Crystal  Symmetry  System  Method  Volume [Å³/atom]
ordered Mg0.25Zn0.75Se  Cm, No. 8  Cm ordering, 46% unlike pairs  HSE06  24.0
Ca2Au3Ga6  P-62m  -  r²SCAN  20.1
Na2GeN2  C2/m, No. 12  -  r²SCAN  16.2
AgGeSb2  Pm  -  r2SCAN+rVV10  25.0
CoPt2Cu intermetallic  R-3m, No. 166  -  r²SCAN  13.6
AlBrI2  P-1, No. 2  -  rev-vdW-DF2  39.1
ordered BaS0.5Te0.5  R3m, No. 160  -  PET-OMAD-S (machine-learned potential)  49.1
LaCoRuO6 (lanthanum cobalt ruthenium oxide)  P312, No. 149  -  r2SCAN+U  12.5
BaRuFeS6  P-6m2  -  PBEsol  21.7
Ti2Co5NiAl4 intermetallic  I4/mmm, No. 139  -  SevenNet-0 (machine-learned potential)  12.3
La4NiRh2 intermetallic  Fdd2, No. 43  -  r²SCAN  28.2
La3Au2Sb3 (lanthanum gold antimonide)  P6_3/mmc, No. 194  -  r2SCAN+rVV10  28.6